Within diffusion Monte Carlo on cohesion (with LDA's fixed nodes), rhombohedral TeO3 (R-3c) is found to have a DMC cohesive energy of 3.25 eV per atom.